First-principles data

compound	symmetry	case	method	remark	formation energy from the elements [eV/atom]	experimental value
tetragonal ThMgAl	I4/mmm	no spin	r2SCAN	-	-0.22	-
monoclinic P3N3Br10	Cm	-	PBE+D3	-	-0.20	-
orthorhombic Rb2Pt2Sn	Immm	-	PBE	-	-0.24	-
rhombohedral Lu2CBr2	R-3m	-	HSE06+D3	-	-1.51	-
Fe9Ir7	Pm-3m	-	PBE	-	-0.02	-
monoclinic ordered PbGeSeTe0.5S0.5	Pm	-	PBE	doubtful: it includes the strain energy of another functional's geometry	-0.28	-
Sn2SeS	Pmc21	-	rev-vdW-DF2	-	-0.50	-
LaPd2As2	P4/mmm	-	r2SCAN	-	-0.94	-
Ca3PtO4	C2/m	-	r2SCAN+rVV10	-	-2.53	-
monoclinic AuSc2GeTe5	P2/m	no spin	r2SCAN+rVV10	-	-0.73	-
TiSiO4	Pmn21	-	PBEsol	doubtful: it includes the strain energy of another functional's geometry	-2.92	-
tetragonal Cs2Po	P4_2/mnm	-	r2SCAN+rVV10	-	-0.96	-
BaCu5S4	Imm2	-	r2SCAN	-	-0.66	-
rhombohedral NaN3	R-3m	-	r2SCAN+rVV10	-	-0.17	formation enthalpy 22 kJ/mol (298 K)
tetragonal BaThO3	I4/mcm	-	HSE06	-	-3.42	-
orthorhombic MoO3	Cmcm	-	r2SCAN+rVV10	-	-1.97	MoO3 (molybdite, Pnma): formation enthalpy -745.2 kJ/mol (298 K)
orthorhombic SrCuThPS2	Cmcm	-	r2SCAN+rVV10	-	-1.69	-
hexagonal EuBeSi	P6_3/mmc	-	r2SCAN	-	-0.46	-
rhombohedral ScInO3	R32	-	PBE	-	-2.52	-
trigonal Co2NiSi6	P-3m1	-	PBEsol	-	-0.55	-
tetragonal ThPt2Be2	I4/mmm	-	r2SCAN	-	-0.86	-
rhombohedral NbMo2Te5I	R3m	-	r2SCAN+rVV10	-	-0.38	-
trigonal FeCo2	P-3m1	-	rVV10	-	0.04	-
NaLiFeO3	Fdd2	-	r2SCAN+U	-	-1.73	-